{"compound": "UNi4Sn", "space_group": "F-43m", "method": "HSE06", "remark": "doubtful: it includes the strain energy of another functional's geometry", "formation enthalpy [eV atom⁻¹]": -0.16}
{"compound": "Rb2LiIrF6", "space_group": "Fm-3m", "method": "r2SCAN", "formation enthalpy [eV atom⁻¹]": -2.56}
{"compound": "W3TaCN3", "space_group": "P3m1", "method": "optB86b-vdW", "remark": "doubtful: it includes the strain energy of another functional's geometry", "formation enthalpy [eV atom⁻¹]": -0.19}
{"compound": "PtCo", "space_group": "Pmma", "method": "r2SCAN", "formation enthalpy [eV atom⁻¹]": -0.13, "measured": "PtCo (P4/mmm): formation enthalpy -26.8 kJ/mol (ordered)"}